## Ta₂Nb₃Ru₃ in R3m
r²SCAN results
ratio of absorption cross-section to particle volume for a small sphere suspended in water at wavelengths of 400 to 700 nm: 8.1 μm²/μm³
ratio of absorption cross-section to particle volume for a small sphere suspended in water at wavelengths of 700 to 1350 nm: 2.7 μm²/μm³

## Sc₄Zr₂Sn₃C₃ in C2/c, 119Sn Mössbauer spectrum
r²SCAN results
mean IS (vs. CaSnO₃ or SnO₂): 2.18 mm/s

## SrO(100) [Fm3̄m] with a SmRh(110) [Pm3̄m] overlayer
r2SCAN+rVV10 results
remark: this method failed a lab check: work of separation
work of interfacial separation: 0.87 J m⁻²

## 2H-LiNbS₂
r²SCAN results
frequency ω of the strongest infrared-active mode: 337 cm^-1
maximum IR mode intensity: 637 km/mol
infrared intensity sum: 1037 km/mol
largest ωLO among the polar modes: 458 cm^-1